Simulation summary

Ac2NI2Cl in Ibam by r2SCAN+rVV10 → vibrational contribution to the free energy at 50 K 27 meV atom⁻¹, vibrational contribution to the free energy at 100 K 21 meV atom⁻¹, vibrational contribution to the free energy at 200 K -6 meV atom⁻¹, vibrational contribution to the free energy at 298 K -42 meV atom⁻¹, vibrational contribution to the free energy at 600 K -198 meV atom⁻¹, vibrational contribution to the free energy at 1000 K -464 meV atom⁻¹
ScHf4N4 in I4/m by r²SCAN → root mean square Fermi velocity 5.13 10⁵ m/s, plasma frequency along the a axis 3.79 eV, plasma energy along the b direction 3.79 eV, plasma frequency along the c axis 4.73 eV
TaMoO4 in Cmmm by r²SCAN → mean-field ordering temperature 501 K, θ_CW -577 K, bandwidth of the spin-wave dispersion 108 meV, spin-wave velocity v_sw (maximum) 51 km/s, magnon velocity (minimum) 7.2 km/s
MgCoIr in Imma by r²SCAN → ε_1 at 633 nm -4.6, Im(ε) at 633 nm 26
Sr2PdNi3Sn4 in P-4m2, neutral native tin interstitial, 30 atoms per supercell by GGA-PBEsol → DOS within ~0.4 eV of E_F 0.538 states/eV per atom
TiRh2In in Fm-3m by HSE → lowest optical-branch frequency at the BZ center (negative for an imaginary mode) 145.6 cm⁻¹
MnSc2HfS6 in R3, T = 600 K by r²SCAN → percentage ratio of third-order to harmonic forces under classical thermal sampling 27, 100 × τ_4ph⁻¹/τ_total⁻¹ for heat-carrying modes 11, coherences' conductivity κ_C as a percentage of total lattice thermal conductivity 27
Mg2RhGa in P63/mmc by r²SCAN → rhodium 4d occupation number per atom 8.7, occupied Rh 4d band center relative to the Fermi level -2.43 eV, gallium 4s occupation number per atom 1.4, occupied Ga 4s band center relative to the Fermi level -6.63 eV, gallium 4p occupation number per atom 2.8, occupied Ga 4p band center relative to the Fermi level -2.88 eV
Y12SnSi4S28 in P1 by r²SCAN → ratio of bulk to shear moduli (K/G) 2.06, v_l 5.46 km/s, shear sound velocity 2.96 km/s, average elastic wave velocity v_m 3.31 km/s, Θ_D 355 K, glass limit of κ_lat 0.82 W/mK
gadolinium niobate (22-1) grown on sodium oxide (111) by r2SCAN+rVV10 → W_sep 1.17 J/m2, smallest cross-interface atomic separation 2.19 angstrom, interfacial dipole 2.42 eV
La3Y5S8 in R-3m, neutral lanthanum vacancy, 32 atoms per supercell by optB86b-vdW → DOS within ~0.4 eV of E_F 0.447 states/eV per atom
AcP3N6 in Ibam by r²SCAN → first-neighbor distance r(P–N) 1.52 angstrom, first-neighbor distance r(Ac–N) 2.71 angstrom
SrHgPb (10-10) surface in P63mc, outermost layer 2 Sr, subsurface HgPb by r²SCAN → work function Φ 2.29 eV
La8Ir4Au in R-3m by r²SCAN → spectral position of the reflectivity minimum 520 nm, reflectivity at the dip wavelength 34 %
ZnPd2PtO6 in Cmmm by r2SCAN with spin–orbit coupling (remark: The undoped crystal's own electrons and holes change the coefficient by 10 μV/K or more up to 10²⁰ per cm³ at 300 K, up to 10²¹ at 600 K and up to 10²¹ at 900 K, and the second set's often at heavier doping and lower temperature too. Those values hang on the overlap, and on giving electrons and holes the same relaxation time. r2SCAN can close a real gap) → conductivity-to-relaxation-time ratio (undoped, a direction, 300 K) 2.3 ×10¹⁸ per Ω m s, conductivity-to-relaxation-time ratio (undoped, a direction, 600 K) 5.3 ×10¹⁸ per Ω m s, conductivity-to-relaxation-time ratio (undoped, a direction, 900 K) 7.6 ×10¹⁸ per Ω m s, b-axis electrical conductivity per relaxation time σ/τ of the undoped material at 300 K 2.2 ×10¹⁸ per Ω m s, b-axis electrical conductivity per relaxation time σ/τ of the undoped material at 600 K 4.3 ×10¹⁸ per Ω m s, b-axis electrical conductivity per relaxation time σ/τ of the undoped material at 900 K 5.9 ×10¹⁸ per Ω m s
NaPtPS4 in I4/mcm by HSE → calculated band gap 2.61 eV
MgAu8In2 in C2/m by r²SCAN → average partial charge on magnesium by Bader partitioning 1.66 e, average partial charge on gold by Bader partitioning -0.41 e, average partial charge on indium by Bader partitioning 0.83 e
Zn2InSb2 in I4/mmm by HSE (remark: doubtful: it includes the strain energy of another functional's geometry) → enthalpy of formation 0.02 eV/atom
beryllium(10-10) grown on GeAsSe(001) by r2SCAN+rVV10 (remark: this method failed a lab check: work of separation) → W_sep 0.84 J/m2
Na2HgZnF8 in P-1 by r²SCAN → first-neighbor distance r(Zn–F) 1.84 angstrom, first-neighbor distance r(Hg–F) 2.03 angstrom, first-neighbor distance r(Na–F) 2.25 angstrom
NbPd5Pt6 in Immm by r²SCAN → niobium 4d occupation number per atom 3.9, occupied Nb 4d band center relative to the Fermi level -3.65 eV, palladium 4d occupation number per atom 9.2, occupied Pd 4d band center relative to the Fermi level -2.82 eV, platinum 5d occupation number per atom 8.9, occupied Pt 5d band center relative to the Fermi level -3.31 eV
Mg6Sn2Si in Immm, T = 300 K by r²SCAN → 50% thermal conductivity accumulation frequency at 100 nm grain size 69 cm⁻¹, 90% thermal conductivity accumulation frequency at 100 nm grain size 205 cm⁻¹
ScSb3Te6 in R-3m, scandium vacancy, at the chemical potential limit most favorable to the defect by r2SCAN+rVV10 with HSE06 band edges → ΔE_f(q = +3) with the Fermi energy at the VBM 0.93 eV, ΔE_f(q = +2) with the Fermi energy at the VBM 0.78 eV, ΔE_f(q = +1) with the Fermi energy at the VBM 0.71 eV, ΔE_f(q = 0) with the Fermi energy at the VBM 1.36 eV, ΔE_f(q = -3) with the Fermi energy at the VBM 1.61 eV
AgPdSbSe3 in P212121 by r2SCAN+rVV10 shifted to the HSE06 gap → calculated onset–gap separation (E_onset − E_gap) 0.18 eV, threshold energy for direct absorption of 10 per micrometer 1.44 eV, 589 nm absorption coefficient due to k-conserving transitions 37 per μm, ideal solar cell efficiency for a 0.5 μm thick absorber with direct absorption only 27.7 %